{"compound": "hexagonal Sc6FeTe2", "space_group": "P-62m", "method": "r2SCAN", "volume of the conventional unit cell (Z = 1) [Å³]": 195.4}
{"compound": "cubic Ba4O3", "space_group": "P-43m", "method": "PBEsol", "unit cell volume [Å³]": 217.4, "number of formula units Z": 1}
{"compound": "tetragonal TiPtCu", "space_group": "P4/nmm", "method": "N12", "unit cell volume [Å³]": 86.26, "number of formula units Z": 2}
{"compound": "monoclinic BaEuI2Br2", "space_group": "P2/c", "method": "r2SCAN+rVV10", "conventional cell volume [Å³]": 486.4, "number of formula units Z": 2}
{"compound": "monoclinic TaCl3 (tantalum trichloride)", "space_group": "C2/m", "method": "r2SCAN", "unit cell volume [Å³]": 397.3, "number of formula units Z": 4}
{"compound": "rock-salt vanadium nitride", "space_group": "Fm-3m", "method": "PBE", "unit cell volume [Å³]": 69.75, "number of formula units Z": 4}
{"compound": "orthorhombic Ca2Ge (dicalcium germanide)", "space_group": "Pnma", "method": "r2SCAN", "cell volume V (12 atoms) [Å³]": 333.2, "volume per atom [Å³]": 27.77}
{"compound": "cubic AgGa", "space_group": "Pm-3m", "method": "WC", "cell volume V (2 atoms) [Å³]": 33.97, "volume per atom [Å³]": 16.98}
{"compound": "ilmenite cadmium metastannate", "method": "HSE06", "unit cell volume (hexagonal axes) [Å³]": 392.2, "number of atoms in the cell": 30}
{"compound": "monoclinic YBi15O24", "space_group": "Pm", "method": "r2SCAN+rVV10", "unit-cell volume [Å³]": 659.6, "number of formula units Z": 1, "volume per atom [Å³]": 16.49}
{"compound": "Zn3Hg3S5Se", "space_group": "P1", "method": "r2SCAN", "unit cell volume [Å³]": 277.2, "number of atoms in the cell": 12, "volume per atom [Å³]": 23.10}
{"compound": "tetragonal BaIrSnGe", "space_group": "P4/nmm", "method": "r2SCAN+D3(BJ)", "volume of the conventional unit cell (Z = 2) [Å³]": 212.6, "volume per atom [Å³]": 26.58}
{"compound": "cubic KBaAs", "space_group": "F-43m", "method": "r2SCAN", "unit cell volume [Å³]": 475.3, "number of formula units Z": 4, "volume per atom [Å³]": 39.61}
{"compound": "monoclinic Au2Sb", "space_group": "C2/m", "method": "r2SCAN", "conventional cell volume [Å³]": 262.8, "number of formula units Z": 4, "volume per atom [Å³]": 21.90}
{"compound": "PdCoGe", "space_group": "P63/mmc", "method": "MACE-MPA-0 (machine-learned potential)", "remark": "not the ground state", "unit-cell volume [Å³]": 81.79, "number of formula units Z": 2, "volume per atom [Å³]": 13.63}
{"compound": "orthorhombic In2Te3 (indium(III) telluride)", "space_group": "Imm2", "method": "r2SCAN+rVV10", "conventional cell volume (10 atoms) [Å³]": 360.3}
{"compound": "orthorhombic LaAg3Au", "space_group": "Imm2", "method": "PBEsol", "unit cell volume (Z = 2) [Å³]": 209.6}
{"compound": "cubic CrRuFeGa", "space_group": "F-43m", "method": "r2SCAN", "remark": "doubtful", "volume of the conventional unit cell [Å³]": 202.9, "number of formula units Z": 4}
{"compound": "monoclinic Ge2BiSbTe5", "space_group": "Cm", "method": "CHGNet 0.3.0 (machine-learned potential)", "unit-cell volume (18 atoms) [Å³]": 582.3}
{"compound": "B2 ScAl", "space_group": "Pm-3m", "method": "MACE-MPA-0 (machine-learned potential)", "unit cell volume (Z = 1) [Å³]": 39.12}
{"compound": "cubic YP (yttrium phosphide)", "space_group": "Fm-3m", "method": "PW91", "unit cell volume (8 atoms) [Å³]": 182.0}
{"compound": "tetragonal Ba2Rh3IrSb4", "space_group": "P-4m2", "method": "r2SCAN", "unit cell volume [Å³]": 231.8, "number of atoms in the cell": 10, "volume per atom [Å³]": 23.18}
{"compound": "tetragonal NaAlGeSe4", "space_group": "I-4", "method": "mBEEF", "remark": "doubtful: it relaxed to a cell whose proportions differ from the given one's by over 8%", "volume of the unit cell [Å³]": 388.6, "number of formula units Z": 2, "volume per atom [Å³]": 27.76}
{"compound": "trigonal BaZnO2 (barium zincate)", "space_group": "P3_121", "method": "r2SCAN", "conventional cell volume [Å³]": 201.5, "number of formula units Z": 3}